First-principles data

r2SCAN+rVV10 run on tetragonal YB₄(100)/cubic SiGe(110) junction finished: closest atomic contact across the interface = 2.02 Å, interface dipole potential step ΔV = -1.13 eV
r2SCAN+rVV10 run on cubic TiC(100)/tetragonal Ga₂AsP(100) [zincblende (110)] junction finished: closest atomic contact across the interface = 1.83 Å, interface dipole potential step ΔV = 0.515 eV
r2SCAN+rVV10 run on hexagonal PdTe(101̄0)/cubic ZnTe(100) junction finished: closest atomic contact across the interface = 2.59 Å, interface dipole potential step ΔV = -0.297 eV
r2SCAN+rVV10 run on Cmcm TaB(010) on R-3m Bi2Te2S(0001) finished: closest atomic contact across the interface = 2.73 Å
r2SCAN+rVV10 run on Fd-3m MgAl2O4(100) on P-3m1 CaMg2Sb2(0001) finished: closest atomic contact across the interface = 1.92 Å
r2SCAN+rVV10 run on cubic CuAu₃(111)/SiO₂(101) [P4₁2₁2] junction finished: closest atomic contact across the interface = 1.93 Å, interface dipole potential step ΔV = -2.44 eV
r2SCAN+rVV10 run on orthorhombic Ga(001)/orthorhombic BaTiO₃(010) junction finished: closest atomic contact across the interface = 1.90 Å, interface dipole potential step ΔV = 0.763 eV
r2SCAN+rVV10 run on TiSi₂(010) [Cmcm]/tetragonal AlInP₂(001) [zincblende (100)] junction finished: closest atomic contact across the interface = 2.47 Å, interface dipole potential step ΔV = -0.37 eV
r2SCAN+rVV10 run on P63/mmc Sr(10-10) on Pmn21 Te2SO7(010) finished: closest atomic contact across the interface = 2.28 Å, interface dipole potential step ΔV = -3.31 eV
r2SCAN+rVV10 run on monoclinic Co₂Al₉(101)/trigonal CaMg₂As₂(0001) junction finished: closest atomic contact across the interface = 2.43 Å, interface dipole potential step ΔV = 1.27 eV
r2SCAN+rVV10 run on tetragonal FePt(101)/tetragonal MgF₂(101) junction finished: closest atomic contact across the interface = 2.04 Å, interface dipole potential step ΔV = 0.41 eV
r2SCAN+rVV10 run on I41md TaAs(101) on I41/amd ScPO4(100) finished: closest atomic contact across the interface = 2.19 Å, interface dipole potential step ΔV = 0.25 eV
r2SCAN+rVV10 run on tetragonal NbPd₃(001)/cubic GaAs(110) junction finished: closest atomic contact across the interface = 2.38 Å, interface dipole potential step ΔV = 0.51 eV
r2SCAN+rVV10 run on tetragonal NbTe₄(110)/tetragonal CuAlTe₂(103) junction finished: closest atomic contact across the interface = 2.62 Å, interface dipole potential step ΔV = -0.83 eV
r2SCAN+rVV10 run on orthorhombic HfGe₂(021)/orthorhombic RuSb₂(010) junction finished: closest atomic contact across the interface = 2.36 Å, interface dipole potential step ΔV = 0.00351 eV
r2SCAN+rVV10 run on P42/mnm IrO2(110) on P-3m1 MgCl2(0001) finished: closest atomic contact across the interface = 2.93 Å, interface dipole potential step ΔV = 0.215 eV